We ran r2SCAN on Mg3HfCu8 in P3m1 and found that its volume of the conventional unit cell (12 atoms) is 168.7 Å³.
We ran r2SCAN on GeO(SeO4) in C2/c and found that its volume of the conventional unit cell (Z = 4) is 338.5 Å³.
When PtAlO4 in I4_1md is calculated with PET-OMAD-S (machine-learned potential), the volume of the conventional unit cell is 236.0 Å³, the number of atoms in the cell is 24 and the volume per atom is 9.832 Å³.
We ran r²SCAN+rVV10 on CaPtBi2 in P4/nmm and found that its volume of the conventional unit cell is 206.1 Å³ and its number of formula units Z is 2.